DFT results

| Crystal | Space group | System | Method | Remark | Result |
|---|---|---|---|---|---|
| monoclinic Rb₂Cd₂PdBr₈ (rubidium cadmium palladium bromide) | C2/m | - | r2SCAN+rVV10 shifted to the HSE06 gap | - | onset of direct absorption at 1 per μm 2.90 eV; calculated onset above band gap 0.04 eV; onset of direct absorption at 10 per μm 3.76 eV; direct absorption at 589 nm 0.00 per μm; efficiency of an ideal solar cell 0.5 μm thick by direct absorption 4.6 % |
| rhombohedral ordered BiSbTe₁.₅Se₁.₅ | R3m | - | r2SCAN+rVV10 | - | calculated least direct gap 0.40 eV; calculated band gap with spin-orbit coupling 0.11 eV |
| TiAs2O7 | C2/c | interstitial O, in the growth that favours it most | r2SCAN with HSE06 band edges | - | formation energy with Fermi level at valence band top (charge +2) 0.27 eV; formation energy with Fermi level at valence band top (charge +1) 1.34 eV; formation energy with Fermi level at valence band top (charge 0) 3.49 eV; formation energy with Fermi level at valence band top (charge -1) 6.36 eV; formation energy with Fermi level at valence band top (charge -2) 8.63 eV |
| tetragonal Mg₂NiRhAs₂ (magnesium nickel rhodium arsenide) | P4̄m2 | (111)-oriented surface, nonmagnetic calculation | r²SCAN | - | surface energy 0.78 J/m2 |
| orthorhombic Zr₂CaO₂N₂ | Pnma | - | rev-vdW-DF2 | - | calculated band gap 2.59 eV |
| orthorhombic Sc₂CoCuGa₄ intermetallic | Amm2 | - | r²SCAN | - | energy of formation -0.53 eV/atom |
| monoclinic BiGaTe (bismuth gallium telluride) | Cm | - | r2SCAN+rVV10 and r2SCAN | signs depend on the cell's orientation | piezoelectric stress coefficient (e11) 0.32 C/m²; piezoelectric stress coefficient (e12) -0.06 C/m²; piezoelectric stress coefficient (e13) 0.04 C/m²; piezoelectric stress coefficient (e15) 0.04 C/m²; piezoelectric stress coefficient (e24) 0.13 C/m²; piezoelectric stress coefficient (e26) 0.05 C/m² |
| crednerite (MnCuO₂) | - | - | Boltzmann equation in r2SCAN+U | without scattering by spins | ratio of the lattice thermal conductivity in r2SCAN+U at 300 K in the best direction to that in the worst 3.05; lattice thermal conductivity in r2SCAN+U at 300 K in the worst direction 10.23 W/(m K); mean lattice thermal conductivity at 300 K by the Boltzmann equation in r2SCAN+U 23.36 W/(m K) |
| cubic TiRuIrIn intermetallic | F4̄3m | - | r²SCAN | - | states at Fermi level with spin-orbit coupling 0.07 per eV per atom |
| orthorhombic SmPdGa intermetallic | Pnma | - | r²SCAN | - | reflectance (450 nm) 42 %; reflectance (550 nm) 51 %; reflectance (633 nm) 58 %; reflectance (650 nm) 59 % |
| tetragonal Hf₄RhGa intermetallic | I422 | - | r²SCAN | - | elastic constant (C11) 214 GPa; elastic constant (C12) 115 GPa; elastic constant (C13) 100 GPa; elastic constant (C33) 194 GPa; elastic constant (C44) 57.5 GPa; elastic constant (C66) 33.8 GPa |
| trigonal PtHf₂S₅Se | P3m1 | +1% uniaxial strain parallel to [11̄00] | rVV10 | - | lowest optical phonon at the zone centre (negative if imaginary) 21.18 cm⁻¹ |